First-principles data

r2SCAN meta-GGA predicts that CuGa2AsSe2 (space group I-4m2) has a rms displacement along one axis at 298 K (Cu) of 0.125 Å, a rms displacement along one axis at 298 K (Ga) of 0.095 Å, a rms displacement along one axis at 298 K (As) of 0.087 Å and a rms displacement along one axis at 298 K (Se) of 0.092 Å.
r2SCAN+U gives CsFeF3 (space group C2/c) a rms displacement along one axis at 298 K (Cs) of 0.111 Å, a rms displacement along one axis at 298 K (Fe) of 0.089 Å and a rms displacement along one axis at 298 K (F) of 0.118 Å.
r2SCAN+rVV10 predicts that rhombohedral Bi$_2$Te$_3$ has a rms displacement along one axis at 298 K (Bi) of 0.119 Å and a rms displacement along one axis at 298 K (Te) of 0.108 Å.
r2SCAN+rVV10 gives Rb$_5$Au$_3$O$_2$ (space group Pbam, #55) a rms displacement along one axis at 298 K (Rb) of 0.164 Å, a rms displacement along one axis at 298 K (Au) of 0.165 Å and a rms displacement along one axis at 298 K (O) of 0.124 Å.